Simulation summary

- Bi<sub>3</sub>CuAuCo (space group P-3m1), -1.6% biaxial strain parallel to (11-20): PBEsol+DMFT Sommerfeld coefficient γ 10.776 mJ/(mol K²)
- CuCo<sub>9</sub>WTi (space group R3m): PBEsol+DMFT Sommerfeld coefficient γ 108.34 mJ/(mol K²)
- Cu<sub>5</sub>O<sub>8</sub> (space group F-43m): PBEsol+DMFT Sommerfeld coefficient γ 63.70 mJ/(mol K²)
- CoPdNi3 (space group Cm): PBEsol+DMFT Sommerfeld coefficient γ 85.55 mJ/(mol K²)
- ZnPt<sub>2</sub>TiLa (space group I-4m2), +0.75% biaxial strain parallel to (100): PBEsol+DMFT Sommerfeld coefficient γ 14.965 mJ/(mol K²)
- Cu<sub>6</sub>Ag<sub>6</sub>RuCo<sub>3</sub> (space group Pm): PBEsol+DMFT Sommerfeld coefficient γ 145.09 mJ/(mol K²)
- Co2S (space group Cmcm), at 6 GPa: PBEsol+DMFT Sommerfeld coefficient γ 7.506 mJ/(mol K²)
- TaIr2, (010) film, about 12 Å thick, with Co for the outermost Ir: PBEsol+DMFT Sommerfeld coefficient γ 8.520 mJ/(mol K²)
- Co<sub>2</sub>ZrLaGe<sub>2</sub> (space group P-3m1): PBEsol+DMFT Sommerfeld coefficient γ 12.786 mJ/(mol K²)
- ZrTaV2Ge2 (space group P4mm): PBEsol+DMFT Sommerfeld coefficient γ 7.680 mJ/(mol K²)
- V<sub>2</sub>B (space group I4/mcm): PBEsol+DMFT Sommerfeld coefficient γ 5.367 mJ/(mol K²)
- Mo<sub>3</sub>SnSe<sub>8</sub> (space group R-3): PBEsol+DMFT Sommerfeld coefficient γ 98.93 mJ/(mol K²)